First-principles data

r2SCAN run on RuMgLaSrO6 (Pc) finished: average spin moment per Ru atom including induced moments = 2.92 μ_B
r²SCAN+rVV10 run on TiGaBa2Se5 (Cmc21) finished: average spin moment per Ti atom including induced moments = 1 μ_B